Crystal  Symmetry  Case  Functional  Remark  Result
NiCu3  I4/mmm  -  r2SCAN meta-GGA  -  ρ 9.277 g/cc; mean nearest-neighbour distance 2.498 Å; a 3.574 Å; length of lattice vector c 13.97 Å; avg. distance from Ni to its 12 NNs 2.508 Å
CsMo2Br7  I41/amd  -  r²SCAN+U+rVV10  -  ρ 4.82 g/cc; E_hull (compound itself excluded from the hull) 69 meV/atom
ordered Ba0.5Ca0.5Tl3  P4/mmm  -  r2SCAN meta-GGA  -  ρ 9.57 g/cc; E_hull (compound itself excluded from the hull) 47 meV/atom; E_coh 2.37 eV atom⁻¹; electronic DOS g(E_F) 0.61 per eV per atom
SrSbTe2F  P4/nmm  -  r²SCAN+rVV10  -  ρ 5.69 g/cc
PaO(OH)3·2H2O  C2  no spin  r²SCAN+rVV10  -  ρ 4.06 g/cc; E_coh 4.55 eV atom⁻¹
Ag15Al16SbTe8S24  P1  no spin  r²SCANh  -  ρ 4.37 g/cc
RbTlIn2Se4  P4/nbm  -  r²SCAN+rVV10  -  ρ 6.03 g/cc; E_hull (compound itself excluded from the hull) 4 meV/atom; E_coh 3.30 eV atom⁻¹
amorphous zinc magnesium oxide (Zn0.7Mg0.3O)  -  -  r²SCAN+rVV10  a learned potential made the glass  mass density 4.710 g/cc; E 95.067 GPa; average cation CN 4.097; mean bond length 1.979 Å; ΔE_f -1.897 eV atom⁻¹
MnRhAl2  I4/mmm  -  r2SCAN meta-GGA  -  ρ 6.45 g/cc; E_hull (compound itself excluded from the hull) 52 meV/atom; E_coh 4.66 eV atom⁻¹; electronic DOS g(E_F) 0.38 per eV per atom
CmHf6N9  R-3  -  r2SCAN meta-GGA  -  ρ 10.56 g/cc; E_hull (compound itself excluded from the hull) 54 meV/atom; E_coh 7.12 eV atom⁻¹
Pb5O4  Pbcm  -  r²SCAN+rVV10  -  ρ 9.59 g/cc; E_hull (compound itself excluded from the hull) 20 meV/atom; E_coh 4.10 eV atom⁻¹; electronic DOS g(E_F) 0.06 per eV per atom
CsInSe  Cmcm  -  r2SCAN meta-GGA  -  ρ 4.92 g/cc; E_hull (compound itself excluded from the hull) 36 meV/atom; E_coh 2.84 eV atom⁻¹; electronic DOS g(E_F) 0.02 per eV per atom